Calculated properties

Formula	Symmetry	Theory	Highest linear electro-optical (Pockels) coefficient [pm/V]	Maximum electro-optic figure of merit n³r [pm/V]	Highest n³r normalized by the relative permittivity in the field direction [pm/V]
BSeF	R3m	r²SCAN and r²SCAN+rVV10	2.05	17.8	3.31
Ga2BaGeS6	P1, triclinic	r2SCAN meta-GGA	4.88	58.6	4.53
Cu3PS4	I-42m, tetragonal	r2SCAN meta-GGA	1.58	43.4	4.04